Calculated properties

* orthorhombic TiTe5 (space group Cmcm): r2SCAN+rVV10 E_f -0.41 eV/atom
* cubic NiIrV6 (space group Pm-3): SCAN E_f -0.43 eV/atom
* Sc5Pt4Zn (space group P4/mmm): DFT (r2SCAN) E_f -1.14 eV/atom
* rhombohedral Al2MgSiO6 (space group R-3): hybrid DFT (HSE06) (remark: doubtful: it includes the strain energy of another functional's geometry) E_f -2.93 eV/atom
* tetragonal Pd14MnSb (space group P4/mmm): DFT (r2SCAN) E_f -0.21 eV/atom
* monoclinic RuPd2ZrSi4 (space group Pm): OFR2 (remark: doubtful: it includes the strain energy of another functional's geometry) E_f -0.49 eV/atom
* Ta5H4S2 (space group I4/mmm): DFT (r2SCAN) E_f -0.36 eV/atom
* hexagonal Zn4AuHf (space group P6/mmm): TPSS (remark: doubtful: it includes the strain energy of another functional's geometry) E_f -0.23 eV/atom
* cubic Hg3Te2Cl2 (space group I213): vdW-DF-cx E_f -0.57 eV/atom
* trigonal MoTiS3Se (space group P3m1): r2SCAN+rVV10 (remark: doubtful: it includes the strain energy of another functional's geometry) E_f -1.15 eV/atom
* monoclinic TaTmSr2O6 (space group P21/c): DFT (r2SCAN) E_f -3.52 eV/atom
* orthorhombic Au2AgZr (space group Pmmn): DFT (r2SCAN) E_f -0.44 eV/atom
* tetragonal ZrCeS4 (space group P4/mmm), SL with (m, n) = (1, 1): LAK E_f -1.80 eV/atom
* FePO4 (space group P-1): r2SCAN+U E_f -1.96 eV/atom; vs measured: FePO4 (phase not stated): formation enthalpy = -1297.5 kJ/mol (298 K)
* Ti2WIn (space group P4/mmm): RPA@r2SCAN (remark: doubtful: it includes the strain energy of another functional's geometry) E_f -0.16 eV/atom
* 1T-HfTe2 (space group P-3m1): rVV10 E_f -0.76 eV/atom
* cubic SrGeF6 (space group Fm-3m): LAK (remark: doubtful: it includes the strain energy of another functional's geometry) E_f -3.34 eV/atom
* NiGe (space group P213): hybrid DFT (HSE06) E_f -0.18 eV/atom
* hexagonal Ru6YP4 (space group P-6m2): DFT (r2SCAN) E_f -0.82 eV/atom
* MgSiO3 (space group C2/m): DFT (LDA) (remark: doubtful: it includes the strain energy of another functional's geometry) E_f -3.09 eV/atom; vs measured: MgSiO3 (I): formation enthalpy = -1548.9 kJ/mol (298.15 K, HF solution calorimetry)
* cubic PdAu4La (space group F-43m): DFT (LDA) E_f -0.50 eV/atom
* monoclinic Cu2CeSrO4 (space group C2/m): r2SCAN+U E_f -2.41 eV/atom
* rhombohedral WRbF6 (space group R-3): DFT (r2SCAN) (remark: doubtful: the cells may be in different spin or electronic states, so their differences needn't come from the stated change) E_f -2.90 eV/atom; vs measured: WRbF6 (phase not stated): formation enthalpy = -2236 kJ/mol (single crystal)
* trigonal WHfS2Te2 (space group P3m1): rVV10 E_f -0.65 eV/atom